Computed values

CaMgP2O7 (space group #2), holes / r2SCAN + spin-orbit coupling (remark: The holes are so heavy that they may hop rather than move in bands, which the calculation assumes) / Seebeck coefficient at 300 K and a carrier concentration of 1e+18 cm⁻³: 755 μV/K / Seebeck coefficient at 300 K and a carrier concentration of 1e+19 cm⁻³: 556 μV/K / Seebeck coefficient at 300 K and a carrier concentration of 1e+20 cm⁻³: 358 μV/K / Seebeck coefficient at 300 K and a carrier concentration of 1e+21 cm⁻³: 156 μV/K